{"compound": "orthorhombic La3ScSe6", "space_group": "Pnnm", "method": "r²SCAN+rVV10", "valence-band separation E_v1 − E_v2 [eV]": 0.12}
{"compound": "La2CoPtO6", "space_group": "P21/c", "system": "neutral O vacancy (site 2 of 3), 40-atom cell, from the pure elements", "method": "r²SCAN+rVV10", "remark": "doubtful: it includes the strain energy of another functional's geometry", "E_f [eV]": 3.2}
{"compound": "orthorhombic Bi3Mg6Sb", "space_group": "Cmc2_1", "method": "r²SCAN+rVV10", "Bader partial charge averaged over Mg sites [e]": 1.53, "Bader partial charge averaged over Bi sites [e]": -2.31, "Bader partial charge averaged over Sb sites [e]": -2.25}
{"compound": "Fm-3m Cu(110) on F-43m YNiBi(110)", "method": "r²SCAN+rVV10", "remark": "this method failed a lab check: work of separation", "work of separation W_sep [J m⁻²]": 2.47}
{"compound": "tetragonal As4In5Sb", "space_group": "I-4m2", "method": "PET-MAD-S 1.6 (machine-learned potential)", "average volume per atom [Å³/atom]": 30}
{"compound": "orthorhombic CuGa4Pt3Y2", "space_group": "C222", "system": "Lu_Y, 1 in every 6 substituted", "method": "PET-OMAD-S (machine-learned potential)", "remark": "doubtful: it relaxed to a cell whose proportions differ from the given one's by over 8%", "energy of substitution [eV]": 0.4}
{"compound": "monoclinic AgF2O6S2", "space_group": "P2_1/c", "method": "r²SCAN", "Ag 4d orbital occupancy per atom": 9.4, "band center ε_4d − E_VBM of occupied Ag states [eV]": -2.47, "S 3p orbital occupancy per atom": 1.3, "band center ε_3p − E_VBM of occupied S states [eV]": -6.76, "O 2p orbital occupancy per atom": 4.8, "band center ε_2p − E_VBM of occupied O states [eV]": -3.48}
{"compound": "Li3Pd4Sb", "space_group": "I4/mmm", "system": "121Sb Mössbauer spectrum", "method": "r²SCAN", "Sb isomer shift relative to InSb [mm/s]": 2.37, "Sb Mössbauer quadrupole coupling constant e²qQ [mm/s]": -2.35, "electric field gradient (EFG) V_zz at antimony nuclei [×10²¹ V/m²]": 5.37, "EFG asymmetry parameter η at the Sb site": 0.00}
{"compound": "hexagonal Ca6MnN5", "space_group": "P6_3/mcm", "method": "r²SCAN", "compression modulus [GPa]": 84}
{"compound": "monoclinic Ag2PuRb2Se4", "space_group": "C2/m", "method": "r²SCAN+rVV10", "conduction-band effective mass [m0]": 6.80}
{"compound": "orthorhombic CsLaTe3Zn", "space_group": "Cmcm", "method": "r²SCAN + spin-orbit coupling", "thermopower of the undoped material at 900 K assuming DOS-proportional scattering [uV/K]": -429}
{"compound": "monoclinic Co2Se13Ta4", "space_group": "C2/m", "system": "(40-3) facet, spin-restricted", "method": "r²SCAN+rVV10", "surface energy [J m⁻²]": 0.3}